First-principles data

At the r²SCAN level, TmCo3B2 (P6/mmm) shows a Curie–Weiss temperature excluding 4f moments of 77 K.